DFT results

When BaIn5 (space group P6/mmm) is calculated with DFT (r2SCAN), the lightness (L*) is 89, the a* value is -1, the color parameter b* is 1 and the CIELAB chroma C* is 1.
We ran r²SCAN+rVV10 on Hg₂GePo₄ (space group I4̄, #82) and found that its lightness (L*) is 74, its a* value is -2, its color parameter b* is 5 and its CIELAB chroma C* is 5.
We ran r²SCAN+rVV10 on SrRu₄Bi₁₂ (space group Im3̄, #204) and found that its lightness (L*) is 82, its a* value is -1, its color parameter b* is 3 and its CIELAB chroma C* is 3.
When LaScCu₂Ga₂ (space group P3̄m1, #164) is calculated with DFT (r2SCAN), the lightness (L*) is 73, the a* value is 4, the color parameter b* is -1 and the CIELAB chroma C* is 4.
When Hf₆PdGe₂ (space group P6̄2m, #189) is calculated with DFT (r2SCAN), the lightness (L*) is 78, the a* value is 2, the color parameter b* is 4 and the CIELAB chroma C* is 4.
When Mg₃Pt₄Al₇ (space group C2/m, #12) is calculated with DFT (r2SCAN), the lightness (L*) is 86, the a* value is 0.00, the color parameter b* is 3 and the CIELAB chroma C* is 3.
When Y₃MgSc₃S₈ (space group R3̄m, #166) is calculated with DFT (r2SCAN), the lightness (L*) is 43, the a* value is 34, the color parameter b* is 18 and the CIELAB chroma C* is 39.
When ZrV₆Sn₆ (space group P6/mmm, #191) is calculated with DFT (r2SCAN), the lightness (L*) is 76, the a* value is 0.00, the color parameter b* is 4 and the CIELAB chroma C* is 4.
When La2YMgN (space group P4/mmm) is calculated with r²SCAN+rVV10, the lightness (L*) is 79, the a* value is -1, the color parameter b* is 5 and the CIELAB chroma C* is 5.
When Ag₇In₂Ga₂ (space group C2/m, #12) is calculated with DFT (r2SCAN), the lightness (L*) is 91, the a* value is -1, the color parameter b* is 2 and the CIELAB chroma C* is 2.
We ran DFT (r2SCAN) on Mo₂Pd₃Pt₂ (space group C2/m, #12) and found that its lightness (L*) is 85, its a* value is 0.00, its color parameter b* is 0.00 and its CIELAB chroma C* is 0.00.
We ran DFT (r2SCAN) on LaYGe₂ (space group Amm2, #38) and found that its lightness (L*) is 73, its a* value is -1, its color parameter b* is -1 and its CIELAB chroma C* is 2.
When Mg₂Rh₅ZnSi₂ (space group P4/mbm, #127) is calculated with DFT (r2SCAN), the lightness (L*) is 77, the a* value is -1, the color parameter b* is 6 and the CIELAB chroma C* is 6.
We ran DFT (r2SCAN) on TiIr₂Al₈ (space group Immm, #71) and found that its lightness (L*) is 74, its a* value is 5, its color parameter b* is -2 and its CIELAB chroma C* is 5.
We ran DFT (r2SCAN) on BaSrPd₄In₂ (space group P6̄m2, #187) and found that its lightness (L*) is 76, its a* value is 0.00, its color parameter b* is 9 and its CIELAB chroma C* is 9.
We ran DFT (r2SCAN) on IrPdSn4 (space group P4/mmm) and found that its lightness (L*) is 79, its a* value is -1, its color parameter b* is 1 and its CIELAB chroma C* is 1.
We ran DFT (r2SCAN) on ScNi4Ga (space group F-43m) and found that its lightness (L*) is 77, its a* value is 4, its color parameter b* is 1 and its CIELAB chroma C* is 4.
We ran DFT (r2SCAN) on AgIn2Sn (space group P4/mmm) and found that its lightness (L*) is 95, its a* value is 1, its color parameter b* is 1 and its CIELAB chroma C* is 1.
We ran DFT (r2SCAN) on Hf4C2AsP (space group P-6m2) and found that its lightness (L*) is 70, its a* value is 3, its color parameter b* is 1 and its CIELAB chroma C* is 3.
When RhGaSb (space group F-43m) is calculated with DFT (r2SCAN), the lightness (L*) is 76, the a* value is 0.00, the color parameter b* is -3 and the CIELAB chroma C* is 3.
When Pd₆BP (space group R3̄, #148) is calculated with DFT (r2SCAN), the lightness (L*) is 76, the a* value is 1, the color parameter b* is 3 and the CIELAB chroma C* is 4.
We ran DFT (r2SCAN) on SrLa5In6 (space group Immm) and found that its lightness (L*) is 83, its a* value is -4, its color parameter b* is 5 and its CIELAB chroma C* is 6.
When Nb5Si3B (space group P63/mcm) is calculated with DFT (r2SCAN), the lightness (L*) is 78, the a* value is 0.00, the color parameter b* is 5 and the CIELAB chroma C* is 5.
When Ti₂TaW₆ (space group C2/m, #12) is calculated with DFT (r2SCAN), the lightness (L*) is 79, the a* value is 1, the color parameter b* is 3 and the CIELAB chroma C* is 3.